Compound & Space group & System & Theory & Remark & Result \\
\hline
orthorhombic ZnSiO$_{3}$ & No. 72 & holes & r2SCAN with spin–orbit coupling & The holes are so heavy that they may hop rather than move in bands, which the calculation assumes & thermopower S with 1e+18 carriers/cm³ at 900 K 912 μV/K; thermopower S with 1e+19 carriers/cm³ at 900 K 714 μV/K; thermopower S with 1e+20 carriers/cm³ at 900 K 516 μV/K; thermopower S with 1e+21 carriers/cm³ at 900 K 319 μV/K \\
triclinic KNaS$_{2}$O$_{7}$ & No. 2 & holes & r2SCAN with spin–orbit coupling & The holes are so heavy that they may hop rather than move in bands, which the calculation assumes & thermopower S with 1e+18 carriers/cm³ at 900 K 863 μV/K; thermopower S with 1e+19 carriers/cm³ at 900 K 665 μV/K; thermopower S with 1e+20 carriers/cm³ at 900 K 466 μV/K; thermopower S with 1e+21 carriers/cm³ at 900 K 266 μV/K \\
monoclinic Ca$_{2}$Nb$_{2}$O$_{7}$ & No. 12 & holes & r2SCAN with spin–orbit coupling & - & thermopower S with 1e+18 carriers/cm³ at 900 K 885 μV/K; thermopower S with 1e+19 carriers/cm³ at 900 K 686 μV/K; thermopower S with 1e+20 carriers/cm³ at 900 K 488 μV/K; thermopower S with 1e+21 carriers/cm³ at 900 K 291 μV/K \\
monoclinic AgCdInSe$_{3}$ & No. 8 & holes & r2SCAN with spin–orbit coupling & The undoped crystal's own electrons and holes change the coefficient by 10 μV/K or more up to 10¹⁸ per cm³ at 300 K, up to 10¹⁹ at 600 K and up to 10²⁰ at 900 K, and the second set's often at heavier doping and lower temperature too. Those values, of which some even have their sign reversed, hang on the gap, and on giving electrons and holes the same relaxation time. r2SCAN usually makes a gap too narrow. HSE06 gives these bands a gap of 0.71 eV & thermopower S with 1e+18 carriers/cm³ at 900 K -76 μV/K; thermopower S with 1e+19 carriers/cm³ at 900 K 23 μV/K; thermopower S with 1e+20 carriers/cm³ at 900 K 239 μV/K; thermopower S with 1e+21 carriers/cm³ at 900 K 87 μV/K \\
chalcopyrite CuBSe$_{2}$ & No. 122 & holes & r2SCAN with spin–orbit coupling & - & thermopower S with 1e+18 carriers/cm³ at 900 K 689 μV/K; thermopower S with 1e+19 carriers/cm³ at 900 K 492 μV/K; thermopower S with 1e+20 carriers/cm³ at 900 K 306 μV/K; thermopower S with 1e+21 carriers/cm³ at 900 K 158 μV/K \\
monoclinic In$_{3}$SbS$_{6}$ & No. 11 & electrons as charge carriers & HSE06 with spin–orbit coupling & - & thermopower S with 1e+18 carriers/cm³ at 900 K -679 μV/K; thermopower S with 1e+19 carriers/cm³ at 900 K -481 μV/K; thermopower S with 1e+20 carriers/cm³ at 900 K -286 μV/K; thermopower S with 1e+21 carriers/cm³ at 900 K -118 μV/K \\
orthorhombic Y$_{2}$SiO$_{5}$ & No. 62 & electrons as charge carriers & HSE06 with spin–orbit coupling & - & thermopower S with 1e+18 carriers/cm³ at 900 K -653 μV/K; thermopower S with 1e+19 carriers/cm³ at 900 K -456 μV/K; thermopower S with 1e+20 carriers/cm³ at 900 K -271 μV/K; thermopower S with 1e+21 carriers/cm³ at 900 K -136 μV/K \\
tetragonal Y$_{2}$Be$_{2}$GeO$_{7}$ & No. 113 & holes & HSE06 with spin–orbit coupling & - & thermopower S with 1e+18 carriers/cm³ at 900 K 872 μV/K; thermopower S with 1e+19 carriers/cm³ at 900 K 674 μV/K; thermopower S with 1e+20 carriers/cm³ at 900 K 476 μV/K; thermopower S with 1e+21 carriers/cm³ at 900 K 277 μV/K \\
β-AgVO$_{3}$ & No. 8 & holes & HSE06 with spin–orbit coupling & The holes are so heavy that they may hop rather than move in bands, which the calculation assumes & thermopower S with 1e+18 carriers/cm³ at 900 K 819 μV/K; thermopower S with 1e+19 carriers/cm³ at 900 K 620 μV/K; thermopower S with 1e+20 carriers/cm³ at 900 K 422 μV/K; thermopower S with 1e+21 carriers/cm³ at 900 K 222 μV/K \\
rhombohedral KZn2(BO3)Br2 & No. 155 & electrons as charge carriers & r2SCAN with spin–orbit coupling & - & thermopower S with 1e+18 carriers/cm³ at 900 K -533 μV/K; thermopower S with 1e+19 carriers/cm³ at 900 K -336 μV/K; thermopower S with 1e+20 carriers/cm³ at 900 K -154 μV/K \\